Task: estimate the r²SCAN+rVV10 result for Ag1 Bi1 Li1 Na1 (Pbam, No. 55).
Answer: total spin moment 0.00 μB/formula unit